Computed values

compound; space group; theory; result
NbFe2Si; Fm-3m; PBEsol; "C12 249.0 GPa; C44 89.52 GPa; max. atomic spin moment ms 0.561 μB; Poisson's ratio (Hill) 0.427"
PdNi2Al; P4/mmm; PBEsol; "C12 173.1 GPa; C13 161.4 GPa; C33 264.7 GPa; C44 126.7 GPa; max. atomic spin moment ms 0.306 μB; Poisson's ratio (Hill) 0.311"